r2SCAN gives CaLaO₂(O₂) (space group Cm, no. 8) a me* (DOS) of 2.8 m_0, a Nc at 300 K of 1.2e+20 per cm³, an E(next same-spin CB) − E(lowest CB) of 4.22 eV, an energy offset to the CBM of the other spin channel of 4.05 eV, a hole effective mass mp* of 2.7 m_0 and a hole density-of-states effective mass of 1.9 m_0.
r²SCAN+rVV10 predicts that Rb₃PaS₄ (space group Cmmm, no. 65) has a me* (DOS) of 18 m_0, a Nc at 300 K of 1.8e+21 per cm³, a gap to the next-higher conduction band of 0.00 eV, a hole effective mass mp* of 1.3 m_0, a hole density-of-states effective mass of 1.3 m_0 and an effective density of states for holes at T = 300 K of 3.5e+19 per cm³.
r²SCAN+U gives K₂ZnCoF₆ (space group Fm3̄m, no. 225) a me* (DOS) of 34 m_0, a Nc at 300 K of 4.9e+21 per cm³, an E(next same-spin CB) − E(lowest CB) of 0.41 eV, a hole effective mass mp* of 28 m_0, a hole density-of-states effective mass of 15 m_0 and an effective density of states for holes at T = 300 K of 1.5e+21 per cm³.
r²SCAN+rVV10 gives Cs₂KAlCl₆ (space group Fm3̄m, no. 225) a me* (DOS) of 0.46 m_0, a Nc at 300 K of 7.8e+18 per cm³, a gap to the next-higher conduction band of 1.01 eV, a hole effective mass mp* of 3.1 m_0, a hole density-of-states effective mass of 10 m_0 and an effective density of states for holes at T = 300 K of 8.4e+20 per cm³.
r²SCAN+rVV10 predicts that CdZnSe₂ (space group R3m, no. 160) has a me* (DOS) of 0.11 m_0, a Nc at 300 K of 9.2e+17 per cm³, a gap to the next-higher conduction band of 1.67 eV, a hole effective mass mp* of 0.64 m_0, a hole density-of-states effective mass of 1.5 m_0 and an effective density of states for holes at T = 300 K of 4.6e+19 per cm³.
r2SCAN predicts that Hf2Pt2GaBi (space group I-42d) has a me* (DOS) of 0.78 m_0, a Nc at 300 K of 1.7e+19 per cm³, a gap to the next-higher conduction band of 0.29 eV, a hole effective mass mp* of 0.71 m_0, a hole density-of-states effective mass of 2.1 m_0 and an effective density of states for holes at T = 300 K of 7.4e+19 per cm³.
r²SCAN+rVV10 predicts that Ag₂CuBrCl₂ (space group Cmc2₁, no. 36) has a me* (DOS) of 0.46 m_0, a Nc at 300 K of 7.8e+18 per cm³, a gap to the next-higher conduction band of 2.29 eV, a hole effective mass mp* of 3.2 m_0, a hole density-of-states effective mass of 5.7 m_0 and an effective density of states for holes at T = 300 K of 3.4e+20 per cm³.
r²SCAN+U gives CuNiGaF₆ (space group P3̄1c, no. 163) a me* (DOS) of 0.50 m_0, a Nc at 300 K of 8.8e+18 per cm³, an E(next same-spin CB) − E(lowest CB) of 0.75 eV, a hole effective mass mp* of 20 m_0, a hole density-of-states effective mass of 34 m_0 and an effective density of states for holes at T = 300 K of 4.9e+21 per cm³.
r2SCAN gives CaGeS₂ (space group Pmn2₁, no. 31) a me* (DOS) of 2.0 m_0, a Nc at 300 K of 7.1e+19 per cm³, a gap to the next-higher conduction band of 0.00 eV, a hole effective mass mp* of 0.47 m_0, a hole density-of-states effective mass of 1.4 m_0 and an effective density of states for holes at T = 300 K of 4.4e+19 per cm³.
r²SCAN+rVV10 gives Cs2Hg2GeBr4 (space group I4/mmm) a me* (DOS) of 0.61 m_0, a Nc at 300 K of 1.2e+19 per cm³, a gap to the next-higher conduction band of 2.69 eV, a hole effective mass mp* of 0.24 m_0, a hole density-of-states effective mass of 0.45 m_0 and an effective density of states for holes at T = 300 K of 7.6e+18 per cm³.
r2SCAN gives CaSeO₄ (calcium selenate) (space group I4₁/amd, no. 141) a me* (DOS) of 0.55 m_0, a Nc at 300 K of 1e+19 per cm³, a gap to the next-higher conduction band of 1.54 eV, a hole effective mass mp* of 4.0 m_0, a hole density-of-states effective mass of 5.6 m_0 and an effective density of states for holes at T = 300 K of 3.4e+20 per cm³.
r²SCAN+rVV10 predicts that RbNa₂InBr₆ (space group R3, no. 146) has a me* (DOS) of 0.72 m_0, a Nc at 300 K of 1.5e+19 per cm³, a gap to the next-higher conduction band of 2.57 eV, a hole effective mass mp* of 11 m_0, a hole density-of-states effective mass of 18 m_0 and an effective density of states for holes at T = 300 K of 1.9e+21 per cm³.
r2SCAN gives Ba₃CaSb₂O₉ (space group P3̄m1, no. 164) a me* (DOS) of 0.33 m_0, a Nc at 300 K of 4.8e+18 per cm³, a gap to the next-higher conduction band of 3.49 eV, a hole effective mass mp* of 2.3 m_0, a hole density-of-states effective mass of 6.6 m_0 and an effective density of states for holes at T = 300 K of 4.2e+20 per cm³.
r²SCAN+rVV10 gives CsAgPuS₃ (space group Cmcm, no. 63) a me* (DOS) of 6.5 m_0, a Nc at 300 K of 4.2e+20 per cm³, an E(next same-spin CB) − E(lowest CB) of 0.00 eV, an energy offset to the CBM of the other spin channel of 1.32 eV, a hole effective mass mp* of 1.8 m_0 and a hole density-of-states effective mass of 1.9 m_0.
r²SCAN+U predicts that TiV(PO4)2 (space group P1) has a me* (DOS) of 11 m_0, a Nc at 300 K of 8.9e+20 per cm³, an E(next same-spin CB) − E(lowest CB) of 0.01 eV, an energy offset to the CBM of the other spin channel of 0.13 eV, a hole density-of-states effective mass of 13 m_0 and an effective density of states for holes at T = 300 K of 1.2e+21 per cm³.
r²SCAN+rVV10 predicts that C₈H₁₁N₅ (space group P1̄, no. 2) has a me* (DOS) of 15 m_0, a Nc at 300 K of 1.4e+21 per cm³, a gap to the next-higher conduction band of 0.19 eV, a hole effective mass mp* of 24 m_0, a hole density-of-states effective mass of 15 m_0 and an effective density of states for holes at T = 300 K of 1.5e+21 per cm³.
r2SCAN gives Li₂SrGeO₂S₂ (space group C2, no. 5) a me* (DOS) of 0.45 m_0, a Nc at 300 K of 7.6e+18 per cm³, a gap to the next-higher conduction band of 1.53 eV, a hole effective mass mp* of 5.4 m_0, a hole density-of-states effective mass of 8.5 m_0 and an effective density of states for holes at T = 300 K of 6.2e+20 per cm³.
r2SCAN gives SrAg₂V₄O₁₂ (space group P4/nbm, no. 125) a me* (DOS) of 13 m_0, a Nc at 300 K of 1.2e+21 per cm³, a gap to the next-higher conduction band of 0.00 eV, a hole effective mass mp* of 9.0 m_0, a hole density-of-states effective mass of 7.0 m_0 and an effective density of states for holes at T = 300 K of 4.6e+20 per cm³.
r2SCAN gives PuTiF7 (space group P21) a me* (DOS) of 3.7 m_0, a Nc at 300 K of 1.8e+20 per cm³, an E(next same-spin CB) − E(lowest CB) of 0.00 eV, an energy offset to the CBM of the other spin channel of 0.22 eV, a hole density-of-states effective mass of 28 m_0 and an effective density of states for holes at T = 300 K of 3.7e+21 per cm³.
r²SCAN+U gives Ac₄NiAl₃O₁₂ (space group I4/mmm, no. 139) a me* (DOS) of 8.8 m_0, a Nc at 300 K of 6.6e+20 per cm³, an E(next same-spin CB) − E(lowest CB) of 1.84 eV, a hole effective mass mp* of 2.4 m_0, a hole density-of-states effective mass of 3.7 m_0 and an effective density of states for holes at T = 300 K of 1.8e+20 per cm³.
r²SCAN+rVV10 gives Tl₃USn₂S₆ (space group C2/m, no. 12) a me* (DOS) of 6.4 m_0, a Nc at 300 K of 4.1e+20 per cm³, an E(next same-spin CB) − E(lowest CB) of 0.01 eV, a hole effective mass mp* of 1.1 m_0, a hole density-of-states effective mass of 4.3 m_0 and an effective density of states for holes at T = 300 K of 2.2e+20 per cm³.
r²SCAN+rVV10 gives AgCrO₄ (space group C2/m, no. 12) a me* (DOS) of 7.8 m_0, a Nc at 300 K of 5.5e+20 per cm³, an E(next same-spin CB) − E(lowest CB) of 0.00 eV, a hole effective mass mp* of 6.4 m_0, a hole density-of-states effective mass of 5.5 m_0 and an effective density of states for holes at T = 300 K of 3.2e+20 per cm³.
r²SCAN+U+rVV10 gives CsW₃Cl₉ (space group P3̄, no. 147) a me* (DOS) of 13 m_0, a Nc at 300 K of 1.2e+21 per cm³, an E(next same-spin CB) − E(lowest CB) of 0.22 eV, an energy offset to the CBM of the other spin channel of 0.00 eV, a hole effective mass mp* of 4.2 m_0 and a hole density-of-states effective mass of 2.9 m_0.
r²SCAN+rVV10 gives KAgZrTe₃ (space group P2₁/m, no. 11) a me* (DOS) of 0.82 m_0, a Nc at 300 K of 1.9e+19 per cm³, a gap to the next-higher conduction band of 0.13 eV, a hole effective mass mp* of 0.44 m_0, a hole density-of-states effective mass of 0.81 m_0 and an effective density of states for holes at T = 300 K of 1.8e+19 per cm³.
r2SCAN predicts that RaPaO₂N (space group P4/mmm, no. 123) has a me* (DOS) of 6.8 m_0, a Nc at 300 K of 4.4e+20 per cm³, a gap to the next-higher conduction band of 0.19 eV, a hole effective mass mp* of 0.94 m_0, a hole density-of-states effective mass of 1.5 m_0 and an effective density of states for holes at T = 300 K of 4.7e+19 per cm³.
r2SCAN predicts that K₄NaH₅ (space group R3̄m, no. 166) has a me* (DOS) of 1.4 m_0, a Nc at 300 K of 4.1e+19 per cm³, a gap to the next-higher conduction band of 0.26 eV, a hole effective mass mp* of 8.9 m_0, a hole density-of-states effective mass of 14 m_0 and an effective density of states for holes at T = 300 K of 1.4e+21 per cm³.
r²SCAN+rVV10 predicts that calomel (mercurous chloride) has a me* (DOS) of 1.1 m_0, a Nc at 300 K of 2.8e+19 per cm³, a gap to the next-higher conduction band of 3.72 eV, a hole effective mass mp* of 1.1 m_0, a hole density-of-states effective mass of 4.7 m_0 and an effective density of states for holes at T = 300 K of 2.5e+20 per cm³.
r²SCAN+rVV10 predicts that C₁₄H₁₄O₂Se₂ (space group P1̄, no. 2) has a me* (DOS) of 3.6 m_0, a Nc at 300 K of 1.7e+20 per cm³, a gap to the next-higher conduction band of 0.33 eV, a hole effective mass mp* of 3.8 m_0, a hole density-of-states effective mass of 4.8 m_0 and an effective density of states for holes at T = 300 K of 2.6e+20 per cm³.
r²SCAN+rVV10 predicts that C₉H₁₄Br₂N₄ (space group P2₁/m, no. 11) has a me* (DOS) of 4.0 m_0, a Nc at 300 K of 2e+20 per cm³, a gap to the next-higher conduction band of 0.00 eV, a hole effective mass mp* of 4.2 m_0, a hole density-of-states effective mass of 9.5 m_0 and an effective density of states for holes at T = 300 K of 7.4e+20 per cm³.
r2SCAN gives Tl₄Mg₃SnF₁₂ (space group Im3̄m, no. 229) a me* (DOS) of 0.79 m_0, a Nc at 300 K of 1.8e+19 per cm³, a gap to the next-higher conduction band of 0.00 eV, a hole effective mass mp* of 19 m_0, a hole density-of-states effective mass of 26 m_0 and an effective density of states for holes at T = 300 K of 3.3e+21 per cm³.
r2SCAN gives Ca₃Zr₂SnN₆ (space group C2/m, no. 12) a me* (DOS) of 0.71 m_0, a Nc at 300 K of 1.5e+19 per cm³, a gap to the next-higher conduction band of 1.04 eV, a hole effective mass mp* of 0.93 m_0, a hole density-of-states effective mass of 1.3 m_0 and an effective density of states for holes at T = 300 K of 3.8e+19 per cm³.
r2SCAN predicts that K2UPuN4 (space group P2/m) has a me* (DOS) of 9.4 m_0, a Nc at 300 K of 7.3e+20 per cm³, an E(next same-spin CB) − E(lowest CB) of 0.00 eV, an energy offset to the CBM of the other spin channel of 0.11 eV, a hole effective mass mp* of 4.4 m_0 and a hole density-of-states effective mass of 3.8 m_0.